First-principles data

## BaCrP2O7 (P-1)
r2SCAN+U results
r.m.s. amplitude of vibration of barium parallel to the a axis at 298 K: 0.104 Å
b-axis RMS displacement of Ba at 298 K: 0.103 Å
u_rms of Ba along c at 298 K: 0.087 Å
r.m.s. amplitude of vibration of chromium parallel to the a axis at 298 K: 0.078 Å
b-axis RMS displacement of Cr at 298 K: 0.120 Å
u_rms of Cr along c at 298 K: 0.082 Å

## NiTi2O2(PO4)2 (P2_1/c, no. 14)
r2SCAN+U results
r.m.s. amplitude of vibration of nickel parallel to the a axis at 298 K: 0.074 Å
b-axis RMS displacement of Ni at 298 K: 0.067 Å
u_rms of Ni along c at 298 K: 0.073 Å
r.m.s. amplitude of vibration of titanium parallel to the a axis at 298 K: 0.062 Å
b-axis RMS displacement of Ti at 298 K: 0.065 Å
u_rms of Ti along c at 298 K: 0.062 Å

## LiAgMnI4 (I-4, no. 82)
r2SCAN+U+rVV10 results
u_rms of I along c at 298 K: 0.187 Å
u_rms,⊥c(I, 298 K): 0.185 Å

## Ti4NbC4 (I4/m, no. 87)
r²SCAN results
u_rms of Ti along c at 298 K: 0.051 Å
u_rms,⊥c(Ti, 298 K): 0.052 Å
u_rms of Nb along c at 298 K: 0.082 Å
u_rms,⊥c(Nb, 298 K): 0.049 Å
u_rms of C along c at 298 K: 0.059 Å
u_rms,⊥c(C, 298 K): 0.059 Å

## MnAlSi (Pnma)
r²SCAN results
r.m.s. amplitude of vibration of silicon parallel to the a axis at 298 K: 0.066 Å
b-axis RMS displacement of Si at 298 K: 0.065 Å
u_rms of Si along c at 298 K: 0.060 Å

## LaGeS3 (P21/c)
r²SCAN results
r.m.s. amplitude of vibration of sulfur parallel to the a axis at 298 K: 0.113 Å
b-axis RMS displacement of S at 298 K: 0.108 Å
u_rms of S along c at 298 K: 0.110 Å

## ZnCl2 (P42/nmc)
r2SCAN+rVV10 results
u_rms of Zn along c at 298 K: 0.170 Å
u_rms,⊥c(Zn, 298 K): 0.136 Å
u_rms of Cl along c at 298 K: 0.156 Å
u_rms,⊥c(Cl, 298 K): 0.152 Å

## Pd25Ge9 (P-3, no. 147)
r²SCAN results
u_rms of Pd along c at 298 K: 0.097 Å
u_rms,⊥c(Pd, 298 K): 0.101 Å
u_rms of Ge along c at 298 K: 0.091 Å
u_rms,⊥c(Ge, 298 K): 0.092 Å

## YAB (YAl3(BO3)4) (R32)
r²SCAN results
u_rms of O along c at 298 K: 0.079 Å
u_rms,⊥c(O, 298 K): 0.068 Å

## Ca4TaN4 (P-1, no. 2)
r²SCAN results
r.m.s. amplitude of vibration of calcium parallel to the a axis at 298 K: 0.087 Å
b-axis RMS displacement of Ca at 298 K: 0.090 Å
u_rms of Ca along c at 298 K: 0.090 Å
r.m.s. amplitude of vibration of tantalum parallel to the a axis at 298 K: 0.064 Å
b-axis RMS displacement of Ta at 298 K: 0.069 Å
u_rms of Ta along c at 298 K: 0.068 Å

## SnB4S7 (Pmn21)
r²SCAN results
r.m.s. amplitude of vibration of tin parallel to the a axis at 298 K: 0.103 Å
b-axis RMS displacement of Sn at 298 K: 0.106 Å
u_rms of Sn along c at 298 K: 0.114 Å
r.m.s. amplitude of vibration of boron parallel to the a axis at 298 K: 0.078 Å
b-axis RMS displacement of B at 298 K: 0.076 Å
u_rms of B along c at 298 K: 0.078 Å

## Lu2Cu2O5 (Pna2_1, no. 33)
r²SCAN results
r.m.s. amplitude of vibration of oxygen parallel to the a axis at 298 K: 0.074 Å
b-axis RMS displacement of O at 298 K: 0.084 Å
u_rms of O along c at 298 K: 0.075 Å

## defect chalcopyrite HgIn2Te4 (I-4)
r2SCAN+rVV10 results
u_rms of Hg along c at 298 K: 0.162 Å
u_rms,⊥c(Hg, 298 K): 0.161 Å
u_rms of In along c at 298 K: 0.129 Å
u_rms,⊥c(In, 298 K): 0.136 Å
u_rms of Te along c at 298 K: 0.128 Å
u_rms,⊥c(Te, 298 K): 0.130 Å

## Ga2TiO5 (C2/c, no. 15)
r²SCAN results
r.m.s. amplitude of vibration of gallium parallel to the a axis at 298 K: 0.067 Å
b-axis RMS displacement of Ga at 298 K: 0.068 Å
u_rms of Ga along c at 298 K: 0.073 Å
r.m.s. amplitude of vibration of titanium parallel to the a axis at 298 K: 0.084 Å
b-axis RMS displacement of Ti at 298 K: 0.068 Å
u_rms of Ti along c at 298 K: 0.088 Å

## BaSeO3 (P2_1/m, no. 11)
r²SCAN results
r.m.s. amplitude of vibration of oxygen parallel to the a axis at 298 K: 0.115 Å
b-axis RMS displacement of O at 298 K: 0.123 Å
u_rms of O along c at 298 K: 0.134 Å

## Na4WO5 (P-1)
r²SCAN results
r.m.s. amplitude of vibration of oxygen parallel to the a axis at 298 K: 0.081 Å
b-axis RMS displacement of O at 298 K: 0.086 Å
u_rms of O along c at 298 K: 0.086 Å